Calculations on La4CuMn3O12 [P-1] with r2SCAN+U yield a local magnetic moment on Cu of -0.66 μ_B.
With r2SCAN+U+rVV10, we obtain for InV(BF4)F2 [P1] a local magnetic moment on V of 2.18 μ_B.
Calculations on Ti5WZn2 [I4/mmm] with DFT (r2SCAN) yield a local magnetic moment on W of -0.22 μ_B.
With r2SCAN+rVV10, we obtain for YScSb [I4/mmm] a local magnetic moment on Y of 0.21 μ_B, a local magnetic moment on Sc of 0.61 μ_B and a local magnetic moment on Sb of -0.03 μ_B.
Calculations on Ba2PuTiO6 [Fm-3m] with r2SCAN+U yield a local magnetic moment on Pu of 3.53 μ_B.
With DFT (r2SCAN), we obtain for U2ZrS5 [Pnma] a local magnetic moment on U of 2.57 μ_B and a local magnetic moment on Zr of 0.08 μ_B.
Calculations on Cr2P5O15 [P2/c] with r2SCAN+U yield a local magnetic moment on Cr of 2.80 μ_B.
With DFT (r2SCAN), we obtain for La2Co2Ni15 [R-3m] a local magnetic moment on La of -0.13 μ_B and a local magnetic moment on Co of 1.99 μ_B.
Calculations on Nb2Co5GaB2 [P4/mbm] with DFT (r2SCAN) yield a local magnetic moment on Nb of 0.12 μ_B and a local magnetic moment on B of -0.04 μ_B.
Calculations on Fr3FeCl5 [I4/mcm] with r2SCAN+U+rVV10 yield a local magnetic moment on Fe of 3.49 μ_B.
Calculations on CeAm3O8 [R-3m] with DFT (r2SCAN) yield a local magnetic moment on Ce of 0.07 μ_B.
With r2SCAN+rVV10, we obtain for CeEuAgTe2Se [Cmcm] a local magnetic moment on Ce of 1.05 μ_B, a local magnetic moment on Eu of 6.87 μ_B and a local magnetic moment on Te of -0.04 μ_B.
With r2SCAN+U, we obtain for RbPuSnCl6 [P312] a local magnetic moment on Pu of 4.72 μ_B.
With r2SCAN+U+rVV10, we obtain for KVBrCl4 [C2/m] a local magnetic moment on V of 0.93 μ_B.
Calculations on CoIr5Al6 [Cmmm] with DFT (r2SCAN) yield a local magnetic moment on Co of 1.12 μ_B.
Calculations on Ce3CBi [Pm-3m] with DFT (r2SCAN) yield a local magnetic moment on Ce of 0.86 μ_B, a local magnetic moment on C of -0.11 μ_B and a local magnetic moment on Bi of -0.04 μ_B.
With r2SCAN+U, we obtain for CuCrTeO6 [P42nm] a local magnetic moment on Cu of -0.98 μ_B and a local magnetic moment on Cr of 2.25 μ_B.
With DFT (r2SCAN), we obtain for La5Pb3Se [P63/mcm] a local magnetic moment on Pb of -0.05 μ_B.
With DFT (r2SCAN), we obtain for vanadium digermanide (VGe2) [Fddd] a local magnetic moment on V of 0.15 μ_B.
With r2SCAN+rVV10, we obtain for C19H14ClCuN3O [P-1] a local magnetic moment on Cu of 0.61 μ_B, a local magnetic moment on O of 0.05 μ_B and a local magnetic moment on Cl of 0.06 μ_B.
Calculations on KNiNp2S4 [Cmcm] with DFT (r2SCAN) yield a local magnetic moment on Ni of -0.61 μ_B and a local magnetic moment on Np of 3.47 μ_B.
With r2SCAN+rVV10, we obtain for MnCr3Se8 [R-3m] a local magnetic moment on Mn of 3.23 μ_B and a local magnetic moment on Cr of 2.69 μ_B.
With r2SCAN+U, we obtain for HgNp(PO4)2 [C2/m] a local magnetic moment on Np of 2.61 μ_B.
With DFT (r2SCAN), we obtain for RbPdNp2S4 [Cmcm] a local magnetic moment on Pd of -0.19 μ_B and a local magnetic moment on Np of 3.41 μ_B.
With r2SCAN+U, we obtain for FrCrVF6 [Imma] a local magnetic moment on Cr of 2.51 μ_B and a local magnetic moment on V of 2.20 μ_B.
With DFT (r2SCAN), we obtain for CuGa2Se3S [P1] a local magnetic moment on Cu of 0.13 μ_B.
Calculations on Y4Co2Zn3 [P2/m] with DFT (r2SCAN) yield a local magnetic moment on Co of 1.25 μ_B.
With DFT (r2SCAN), we obtain for NbVMn2 [Pmma] a local magnetic moment on Nb of -0.84 μ_B and a local magnetic moment on V of -2.03 μ_B.
Calculations on Mn2NiSi [I-4m2] with DFT (r2SCAN) yield a local magnetic moment on Ni of 0.03 μ_B.
With r2SCAN+rVV10, we obtain for NpOF3 [C2/m] a local magnetic moment on Np of 1.62 μ_B and a local magnetic moment on O of -0.14 μ_B.